Computed values

When UAsS in #129 is calculated with DFT-PBEsol, the conventional cell volume (Z = 2) is 114.5 Å³.
When Rh2InSn3 in Fmm2 is calculated with BEEF-vdW, the conventional cell volume is 494.4 Å³ and the number of formula units Z is 4.
When NiGa2O4 in P21/m is calculated with r2SCAN+U, the unit-cell volume is 284.5 Å³ and the number of formula units Z is 4.
When Bi2Al3P3S3 in Pmm2 is calculated with N12, the volume of the conventional unit cell is 278.5 Å³ and the number of atoms in the cell is 11.
When TeSe3O in #1 is calculated with DFT-PBEsol, the unit-cell volume (Z = 2) is 240.5 Å³.
We ran r2SCANh on GdCuHg10Se4S8 in #1 and found that its unit cell volume (24 atoms) is 635.8 Å³ and its volume per atom is 26.49 Å³.
When BaCaPb in #129 is calculated with PET-OMat-S (machine-learned potential), the volume of the conventional unit cell (6 atoms) is 243.9 Å³ and the volume per atom is 40.65 Å³.
When InB3N4 in #8 is calculated with DFT-HSE06, the cell volume (Z = 2) is 137.3 Å³.
When In2GaAlSb3P in #8 is calculated with DFT-HSE06, the volume of the unit cell (16 atoms) is 473.1 Å³.
We ran DFT (LDA) on Cd2PI in #156 and found that its volume of the unit cell (4 atoms) is 118.4 Å³.
We ran DFT-PBEsol on InScO3 in #155 and found that its volume of the conventional unit cell (hexagonal axes, 30 atoms) is 366.4 Å³.
When Ta2Be2C3 in P63/mmc is calculated with DFT-r2SCAN, the cell volume V is 131.3 Å³ and the number of atoms in the cell is 14.